First-principles data

Hf2CH (space group R-3m, rhombohedral) | DFT (PBEsol) | volume of the unit cell (hexagonal axes): 144.1 Å³ | number of formula units Z: 3 | volume per atom: 12.01 Å³
PbMgB2O5 (space group P-1, triclinic) | r2SCAN meta-GGA | unit cell volume (Z = 2): 207.7 Å³
BaMgCdAs2 (space group P3m1, trigonal) | r²SCAN+rVV10 | unit cell volume: 134.7 Å³ | number of atoms in the cell: 5
PtAuMg2 (space group R-3m, rhombohedral) | MACE-MPA-0 (machine-learned potential) | volume of the conventional unit cell (hexagonal axes): 210.6 Å³ | number of atoms in the cell: 12